Calculated properties

| Crystal | Symmetry | Case | Method | Result |
|---|---|---|---|---|
| Ce2Rh3Bi5 | Cmc21 | - | r²SCAN | states at the Fermi level 0.45 per eV per atom |
| GaNb4S8 | F-43m | - | vdW-DF-cx | energy of formation -1.11 eV/atom |
| Al2Te5 | C2/m | sheet, 2 layers | r2SCAN+D3(BJ) | cleavage energy 0.29 J/m2 |
| ThAgPO | P4/nmm | - | r²SCAN | bulk modulus 127 GPa |
| hexagonal GaPdO2 | P63/mmc | - | r²SCAN | density 7.66 g/cm³; energy above competing phases 22 meV/atom; cohesive energy 4.58 eV/atom; states at Fermi level 0.11 per eV per atom |
| monoclinic Zn2Si2SbAs3 | C2 | (100) facet, terminated by half a layer of SbAs, with ZnSi beneath | r²SCAN | mean surface energy 0.85 J/m²; empty surface states below conduction bottom 0.46 eV; mean tensile surface stress averaged over directions 1.5 N/m |
| trigonal MgAg5SbO6 | P-31c | at 300 kelvin | r²SCAN | lattice thermal conductivity (a) 1.9 W/(m K); lattice thermal conductivity (b) 1.9 W/(m K); lattice thermal conductivity (c) 3.1 W/(m K) |
| orthorhombic RhCo5Mo2 | Amm2 | +3% isotropic strain within the (010) plane | r²SCAN | net moment 0.51 μB/atom |
| BeCd3S4 | I-42m | - | AM05 | energy of formation -0.65 eV/atom |
| Mg4Nb2O9 | P-3c1 | - | r²SCAN | mean Bader charge (Mg) 1.76 e; mean Bader charge (Nb) 2.85 e; mean Bader charge (O) -1.42 e |
| monoclinic NbCo2Te6 | C2/m | - | r2SCAN+rVV10 | energy of formation -0.26 eV/atom |
| rhombohedral InAuO2 | R-3m | - | r²SCAN | gap slope with pressure 9.7 meV/GPa; calculated gap slope with log volume -1.28 eV; calculated least direct gap slope with log volume -3.48 eV; hydrostatic bulk modulus 132 GPa |
| tetragonal ZrSc4 | I4/m | - | r²SCAN | width of hyperbolic range 0.00 eV; mean interband ε2 from 800 to 2500 nm 38 |
| orthorhombic SnAu | Pnma | - | PBEsol + SOC | resistivity rise at 300 K 0.34 % per K; resistivity at 77 K 4.0 μΩ cm; resistivity of 8nm wire along best of three axes at 300 K 24 μΩ cm; current weighted mean free path at 300 K 6.0 nm; Drude lifetime at 300 K 5.5 fs; electronic thermal conductivity by Wiedemann Franz at 300 K 41 W/(m K) |
| monoclinic MnPt3Fe4 | C2/m | - | PBEsol+DMFT | largest lasting moment of a d shell in the paramagnet 3.237 μB; largest instantaneous moment of a d shell 3.486 μB |
| Cd5BeS5Te | P3m1 | - | HSE | calculated band gap 0.75 eV |